Simulation summary

LaIr in R$\bar{3}$m by MS-PBEl → unit cell volume (hexagonal axes) 368.5 Å³, number of atoms in the cell 12, volume per atom 30.71 Å³
HfTiSe2Te2 in P-3m1 by r2SCAN+D3(BJ) → unit cell volume (6 atoms) 155.1 Å³
CsGdTe2 in P63/mmc by MACE-MPA-0 (machine-learned potential) → unit cell volume 329.8 Å³, number of formula units Z 2
CuHgO2 in P3m1 by PBE+D3(BJ) → unit cell volume (Z = 1) 56.44 Å³, volume per atom 14.11 Å³
Hf$_3$TiV$_2$Si$_4$Ge$_2$ in Pmm2 by PET-OMat-S (machine-learned potential) → unit cell volume 193.5 Å³, number of formula units Z 1
In$_2$AlAs$_2$Sb in Cm by TPSSh → unit cell volume 343.5 Å³, number of atoms in the cell 12
Br$_3$F in Cmc2$_1$ by r2SCAN+D3(BJ) → unit cell volume 438.4 Å³, number of atoms in the cell 16
CdI in R$\bar{3}$m by HSEsol → unit cell volume (hexagonal axes) 448.6 Å³, number of formula units Z 6, volume per atom 37.38 Å³
ScCu$_2$GeP in I4mm by DFT-r2SCAN → unit cell volume (10 atoms) 148.9 Å³
InGaF$_6$ in R$\bar{3}$ by r2SCAN+U → unit cell volume (hexagonal axes) 311.5 Å³, number of formula units Z 3
H2InCl5 in P1 by rVV10 → unit cell volume 186.9 Å³, number of formula units Z 1
ZrNb$_3$C$_4$ in Pm$\bar{3}$m by SevenNet-0 (machine-learned potential) → unit cell volume 94.47 Å³, number of atoms in the cell 8
Cd$_5$SSe$_4$ in R3m by DFT-PBEsol → unit cell volume (hexagonal axes) 822.5 Å³, number of formula units Z 3, volume per atom 27.42 Å³
NbSSe in P$\bar{3}$m1 by vdW-DF-cx → unit cell volume 121.4 Å³, number of formula units Z 2
Pr4Ni4CuAs8 in Amm2 by DFT-PBE → unit cell volume 659.6 Å³, number of formula units Z 2, volume per atom 19.40 Å³
BiSbSe2 in P3m1 by PET-OMat-S+D3(BJ) (machine-learned potential) → unit cell volume 338.5 Å³, number of atoms in the cell 12